DFT results

formula, symmetry, functional, volume [Å³/atom]
CuMoTe2S6, "P1, No. 1", r2SCAN+rVV10, 24.2